Calculations on rhombohedral Cs2KGa3F12 [#166] with r2SCAN meta-GGA yield a mean net atomic charge of Cs from Bader analysis of 0.95 e, a mean net atomic charge of K from Bader analysis of 0.90 e, a mean net atomic charge of Ga from Bader analysis of 2.21 e and a mean net atomic charge of F from Bader analysis of -0.78 e. Calculations on Fe4Sb3 [C2/m] with r2SCAN meta-GGA yield a mean net atomic charge of Fe from Bader analysis of 0.20 e and a mean net atomic charge of Sb from Bader analysis of -0.27 e. With r2SCAN meta-GGA, we obtain for hexagonal UIrGa [#189] a mean net atomic charge of U from Bader analysis of 1.49 e, a mean net atomic charge of Ir from Bader analysis of -1.64 e and a mean net atomic charge of Ga from Bader analysis of 0.15 e. Calculations on monoclinic Rh4Ge3As [#6] with r2SCAN meta-GGA yield a mean net atomic charge of Rh from Bader analysis of -0.34 e, a mean net atomic charge of Ge from Bader analysis of 0.43 e and a mean net atomic charge of As from Bader analysis of 0.09 e. Calculations on triclinic C12H32Se2Si4 [#2] with r2SCAN+rVV10 yield a mean net atomic charge of Si from Bader analysis of 2.17 e, a mean net atomic charge of C from Bader analysis of -0.82 e, a mean net atomic charge of H from Bader analysis of 0.03 e and a mean net atomic charge of Se from Bader analysis of 0.16 e. With r2SCAN meta-GGA, we obtain for monoclinic Ba2SrIr3O12 [#8] a mean net atomic charge of Ba from Bader analysis of 1.67 e, a mean net atomic charge of Sr from Bader analysis of 1.65 e, a mean net atomic charge of Ir from Bader analysis of 2.23 e and a mean net atomic charge of O from Bader analysis of -0.97 e. Calculations on tetragonal Y5Si2Bi [#140] with r2SCAN meta-GGA yield a mean net atomic charge of Y from Bader analysis of 1.37 e, a mean net atomic charge of Si from Bader analysis of -2.25 e and a mean net atomic charge of Bi from Bader analysis of -2.11 e. With r2SCAN meta-GGA, we obtain for orthorhombic BaAgF4 [#63] a mean net atomic charge of Ag from Bader analysis of 1.20 e, a mean net atomic charge of Ba from Bader analysis of 1.76 e and a mean net atomic charge of F from Bader analysis of -0.74 e. With r2SCAN meta-GGA, we obtain for tetragonal CaTaRh2 [#123] a mean net atomic charge of Ca from Bader analysis of 1.29 e, a mean net atomic charge of Ta from Bader analysis of 1.47 e and a mean net atomic charge of Rh from Bader analysis of -1.38 e. Calculations on orthorhombic Sr2GaTiS5 [#36] with r2SCAN meta-GGA yield a mean net atomic charge of Sr from Bader analysis of 1.55 e, a mean net atomic charge of Ga from Bader analysis of 1.30 e, a mean net atomic charge of Ti from Bader analysis of 1.70 e and a mean net atomic charge of S from Bader analysis of -1.22 e. Calculations on orthorhombic Ba8Pt5 [#38] with r2SCAN meta-GGA yield a mean net atomic charge of Ba from Bader analysis of 1.09 e and a mean net atomic charge of Pt from Bader analysis of -1.74 e. Calculations on orthorhombic Cs3PSe4 [#62] with r2SCAN+rVV10 yield a mean net atomic charge of Cs from Bader analysis of 0.79 e, a mean net atomic charge of P from Bader analysis of 0.57 e and a mean net atomic charge of Se from Bader analysis of -0.74 e. Calculations on Cr2MnC2 [Cmcm] with r2SCAN meta-GGA yield a mean net atomic charge of Cr from Bader analysis of 1.02 e, a mean net atomic charge of Mn from Bader analysis of 0.93 e and a mean net atomic charge of C from Bader analysis of -1.49 e. Calculations on tetragonal CaPd4P2 [#136] with r2SCAN meta-GGA yield a mean net atomic charge of Ca from Bader analysis of 1.44 e, a mean net atomic charge of Pd from Bader analysis of -0.18 e and a mean net atomic charge of P from Bader analysis of -0.36 e. Calculations on monoclinic KLiWF6 [#15] with r2SCAN+U yield a mean net atomic charge of K from Bader analysis of 0.92 e, a mean net atomic charge of Li from Bader analysis of 0.92 e, a mean net atomic charge of W from Bader analysis of 2.73 e and a mean net atomic charge of F from Bader analysis of -0.76 e. Calculations on cubic perovskite RbHgF3 with r2SCAN meta-GGA yield a mean net atomic charge of Rb from Bader analysis of 0.92 e, a mean net atomic charge of Hg from Bader analysis of 1.32 e and a mean net atomic charge of F from Bader analysis of -0.75 e. Calculations on orthorhombic HoCuO3 [#57] with r2SCAN meta-GGA yield a mean net atomic charge of Ho from Bader analysis of 2.24 e, a mean net atomic charge of Cu from Bader analysis of 1.26 e and a mean net atomic charge of O from Bader analysis of -1.17 e. With r2SCAN+rVV10, we obtain for orthorhombic CsKPtSe2 [#44] a mean net atomic charge of Cs from Bader analysis of 0.74 e, a mean net atomic charge of K from Bader analysis of 0.81 e, a mean net atomic charge of Pt from Bader analysis of -0.16 e and a mean net atomic charge of Se from Bader analysis of -0.70 e. Calculations on triclinic Cu3Ag [#2] with r2SCAN meta-GGA yield a mean net atomic charge of Cu from Bader analysis of 0.05 e and a mean net atomic charge of Ag from Bader analysis of -0.16 e. With r2SCAN+rVV10, we obtain for rhombohedral La2AsSe [#166] a mean net atomic charge of La from Bader analysis of 1.62 e, a mean net atomic charge of As from Bader analysis of -1.79 e and a mean net atomic charge of Se from Bader analysis of -1.44 e. Calculations on orthorhombic MoO(PO4) [#62] with r2SCAN+U yield a mean net atomic charge of Mo from Bader analysis of 2.73 e, a mean net atomic charge of P from Bader analysis of 3.91 e and a mean net atomic charge of O from Bader analysis of -1.33 e. With r2SCAN meta-GGA, we obtain for orthorhombic NaCuCl2 [#62] a mean net atomic charge of Na from Bader analysis of 0.89 e, a mean net atomic charge of Cu from Bader analysis of 0.58 e and a mean net atomic charge of Cl from Bader analysis of -0.73 e. With r2SCAN+rVV10, we obtain for tetragonal Y5Bi4S [#87] a mean net atomic charge of Y from Bader analysis of 1.71 e, a mean net atomic charge of Bi from Bader analysis of -1.74 e and a mean net atomic charge of S from Bader analysis of -1.59 e. With r2SCAN+rVV10, we obtain for 2H-WSe2 [P63/mmc] a mean net atomic charge of W from Bader analysis of 1.17 e and a mean net atomic charge of Se from Bader analysis of -0.59 e.